Calculated properties

r2SCAN meta-GGA gives Rh4Ru7Li in P3m1 (spin-orbit: if heavy) a r2SCAN resistivity of a square wire of width 8 nm at room temperature, including any spin-orbit correction of 12.7 micro-ohm cm.
r²SCAN+rVV10 predicts that silver subfluoride (10-10) (P-3m1)/zirconium oxysulfide (100) (P2_13) (remark: this method failed a lab check: work of separation) has a work of separation W_sep of 2.32 J m-2.